DFT results

Crystal	Symmetry	Method	Result
tetragonal In₂SnS	I-42d, no. 122	r2SCAN meta-GGA	cell volume (16 atoms) 496.9 Å³; volume per atom 31.06 Å³
monoclinic Pb₄HfZr₃S₁₂	Pm, no. 6	MACE-MPA-0 (machine-learned potential)	volume of the conventional unit cell 493.6 Å³; number of atoms in the cell 20
rhombohedral RbTlI₂	R-3m, no. 166	r2SCAN meta-GGA	volume of the conventional unit cell (hexagonal axes) 567.0 Å³; number of formula units Z 3
TiAu2	I4/mmm	vdW-DF3-opt2	volume of the unit cell (Z = 2) 100.7 Å³
rhombohedral CaSbF₆	R-3, no. 148	r2SCAN meta-GGA	volume of the unit cell (hexagonal axes, 24 atoms) 471.4 Å³
trigonal AuCu₅Sn₆	P-3m1, no. 164	r2SCAN meta-GGA	conventional cell volume (Z = 1) 232.0 Å³; volume per atom 19.33 Å³
OsTeSe	P2/m	GGA-PBEsol	unit cell volume 123.4 Å³; number of atoms in the cell 6
trigonal CaLaAl₂Si₂	P-3m1, no. 164	r2SCAN meta-GGA	conventional cell volume (Z = 1) 136.6 Å³
orthorhombic CaPt(CN)₂	Cmcm, no. 63	GGA-PBEsol	cell volume V 402.7 Å³; number of atoms in the cell 24
EuBi2O4I	P4/mmm	GGA-PBE	conventional cell volume 155.1 Å³; number of formula units Z 1
monoclinic Zn₂STe	C2, no. 5	PET-OMat-S (machine-learned potential)	cell volume (8 atoms) 197.5 Å³
orthorhombic BaI2	Pnma	GGA-PBE	volume of the conventional unit cell 527.9 Å³; number of formula units Z 4
orthorhombic K₃PdHg₂	Immm, no. 71	r2SCAN meta-GGA	volume of the conventional unit cell (12 atoms) 442.1 Å³
orthorhombic ZnTaPt₂	Pmm2, no. 25	r²SCAN-L	volume of the conventional unit cell 63.23 Å³; number of formula units Z 1
trigonal Co₄Cu₃	P3m1, no. 156	GGA-PBEsol	unit cell volume (14 atoms) 150.9 Å³
rock-salt SnS	Fm-3m	DFT-LDA	unit cell volume 184.9 Å³; number of formula units Z 4
monoclinic GaAlS₃	Cm, no. 8	DFT-LDA	conventional cell volume 369.7 Å³; number of formula units Z 4
MoPt	P-6m2	optB88-vdW	volume of the unit cell (2 atoms) 31.29 Å³
zincblende BeS	-	GAM	unit cell volume 118.9 Å³; number of formula units Z 4; volume per atom 14.86 Å³
monoclinic Be₆TeS₅	Cm, no. 8	GGA-PBEsol	cell volume 368.7 Å³; number of atoms in the cell 24
cubic RhAsTe	P2₁3, no. 198	SevenNet-0+D3(BJ) (machine-learned potential)	cell volume V 233.5 Å³; number of formula units Z 4; volume per atom 19.46 Å³
orthorhombic Sr₂Co₃O₅	Immm, no. 71	PET-OMat-S (machine-learned potential)	unit cell volume (Z = 2) 262.7 Å³
orthorhombic W₃VC₄	Amm2, no. 38	HSE06 hybrid DFT	conventional cell volume (Z = 2) 159.8 Å³
monoclinic BaIrO₃	C2/c, no. 15	r2SCAN meta-GGA	unit-cell volume (Z = 12) 822.0 Å³
InNbO4	P2/c	RPBE	unit cell volume 153.4 Å³; number of formula units Z 2
Mo3IrCuAl3	P3m1	BLYP	volume of the conventional unit cell 132.9 Å³; number of formula units Z 1
tetragonal TmZnSn₂	P4/nmm, no. 129	r2SCAN meta-GGA	volume of the unit cell (Z = 2) 185.3 Å³
rhombohedral Sr₂NiMnO₆	R-3m, no. 166	r2SCAN meta-GGA	volume of the unit cell (hexagonal axes) 685.2 Å³; number of formula units Z 6
orthorhombic Ca₄La₄IrPd₃₁Al₈	Pmmm, no. 47	r2SCAN meta-GGA	conventional cell volume (48 atoms) 798.2 Å³
monoclinic As₂O₅	P2₁/c, no. 14	HSE06 hybrid DFT	volume of the conventional unit cell (28 atoms) 320.3 Å³
Na2SnOsO6	C2/m	r2SCAN meta-GGA	unit cell volume (Z = 2) 237.4 Å³; volume per atom 11.87 Å³
SrCoNi2	R-3m	DFT-LDA	unit-cell volume (hexagonal axes, Z = 3) 204.5 Å³; volume per atom 17.05 Å³